Q: What does HISS give for trigonal Hg₂ZnSSe₂ (P3m1)?
A: The unit cell volume (Z = 2) is 307.1 Å³.

Task: estimate the r²SCAN result for cubic Sc₆Ge₂N (Fm3̄m).
Answer: unit cell volume (Z = 4) 665.3 Å³

Task: estimate the r2SCAN+U result for Sr7CaMn4Fe4O24 (R3m).
Answer: unit cell volume (hexagonal axes) 1344 Å³, number of formula units Z 3 and volume per atom 11.20 Å³

Task: estimate the HSE06+D3 result for h-boron nitride.
Answer: unit cell volume (4 atoms) 35.32 Å³ and volume per atom 8.830 Å³

Task: estimate the GGA-PBE result for Ni3Sn2Bi2 (Cm).
Answer: unit cell volume 282.1 Å³ and number of atoms in the cell 14

Task: estimate the r2SCAN+rVV10 result for monoclinic CrIBr₂ (C2/m).
Answer: unit cell volume (Z = 4) 466.4 Å³

Task: estimate the GGA-PBEsol result for monoclinic CoPtNi₆Si₈ (Pm).
Answer: unit cell volume (Z = 1) 194.7 Å³ and volume per atom 12.17 Å³

Task: estimate the r²SCAN result for monoclinic ordered Hf₀.₇₅Ti₀.₂₅P (P2/c).
Answer: unit cell volume (16 atoms) 276.1 Å³

Task: estimate the r²SCAN result for hexagonal vanadium monosulfide (P6₃/mmc).
Answer: unit cell volume 62.68 Å³ and number of formula units Z 2

Task: estimate the r2SCAN+U result for orthorhombic MnPt₃O₆ (Cmmm).
Answer: unit cell volume (Z = 2) 228.8 Å³

Task: estimate the MACE-MPA-0+D3(BJ) (machine-learned potential) result for monoclinic ordered Sn₀.₅Si₀.₅O₂ (C2).
Answer: unit cell volume 425.9 Å³ and number of atoms in the cell 24

Task: estimate the r2SCAN+rVV10 result for trigonal Ge₂Sb₂Se₅ (P3̄m1).
Answer: unit cell volume 223.8 Å³ and number of atoms in the cell 9

Q: What does r²SCAN give for rhombohedral hexalithium uranate (R3̄)?
A: The unit cell volume (hexagonal axes) is 445.8 Å³ and the number of formula units Z is 3.

Task: estimate the r²SCAN result for hexagonal NaLuO₂ (P6₃/mmc).
Answer: unit cell volume 106.3 Å³, number of atoms in the cell 8 and volume per atom 13.29 Å³

Task: estimate the PET-MAD-S 1.6 (machine-learned potential) result for rhombohedral niobium gallium carbide (R3m).
Answer: unit cell volume (hexagonal axes, Z = 3) 173.2 Å³

Task: estimate the r²SCAN result for rhombohedral Y₂Zn₁₇ (R3̄m).
Answer: unit cell volume (hexagonal axes, Z = 3) 881.8 Å³